Simulation summary

1. orthorhombic Na2H4TeO6 (Fdd2): r2SCAN+rVV10 magnetic moment per formula unit 0.00 μB